r2SCAN+D3(BJ) run on trigonal ReMoS2Se2 [P3m1] finished: cell volume V (6 atoms) = 113.7 Å³
SCAN run on orthorhombic InHf3N [Pmmm] finished: unit cell volume (Z = 1) = 87.67 Å³, volume per atom = 17.53 Å³
DFT-PBEsol run on zinc-blende InSb [F-43m] finished: volume of the unit cell (8 atoms) = 277.6 Å³
MACE-MPA-0+D3(BJ) (machine-learned potential) run on orthorhombic BiCuTeCl2 [Cmcm] finished: conventional cell volume = 497.0 Å³, number of formula units Z = 4
r2SCAN+U run on triclinic InMnRb6O6 [P-1] finished: cell volume = 597.0 Å³, number of atoms in the cell = 28
r2SCAN+U run on orthorhombic Li4MnB2O6 [Pnnm] finished: volume of the conventional unit cell = 240.5 Å³, number of atoms in the cell = 26
DFT-PBE run on rhombohedral ZnHgSSe [R3m] finished: volume of the unit cell (hexagonal axes) = 302.6 Å³, number of formula units Z = 3
DFT-PBE run on AuGaSTe [R3m] finished: unit cell volume (hexagonal axes) = 323.7 Å³, number of atoms in the cell = 12